Formula  Functional  Remark  Result
I-42d CuAlTe2(110) on I-42d CdSnAs2(110)  r2SCAN+rVV10  -  W_sep 1.22 J m-2; minimum atom–atom separation across the interface 2.35 Å; interfacial dipole shift 0.04 eV
F-43m InAs(110) on P-4m2 InGaSb2(100) [zincblende (110)], fit 3  r2SCAN+rVV10  -  W_sep 0.77 J m-2; minimum atom–atom separation across the interface 2.49 Å; interfacial dipole shift -0.03 eV
MgO(100)/YN(100) interface  r2SCAN+rVV10  -  W_sep 0.610 J m-2; closest atomic contact across the interface 2.47 Å; interface dipole potential step ΔV -0.195 eV
ZrRu(110)/Ag₂MoO₄(110) interface  r2SCAN+rVV10  this method failed a lab check: work of separation  W_sep 3.25 J m-2
Fm-3m PbSe(100) on Cmc21 Ag2GeS3(010)  r2SCAN+rVV10  -  W_sep 0.60 J m-2; closest atomic contact across the interface 2.41 Å; interface dipole potential step ΔV -0.83 eV
Pm-3m YB6(110) on P-3m1 CaMg2Sb2(0001)  r2SCAN+rVV10  this method failed a lab check: work of separation  W_sep 1.54 J m-2
LiRhO₂(101̄4)/GaAs(110) interface  r2SCAN+rVV10  -  W_sep 1.49 J m-2; closest atomic contact across the interface 1.93 Å; interface dipole potential step ΔV -0.660 eV
Hf₂N₂S(0001)/ZnO(101̄0) interface  r2SCAN+rVV10  -  W_sep 1.76 J m-2; closest atomic contact across the interface 2.05 Å; interface dipole potential step ΔV 0.500 eV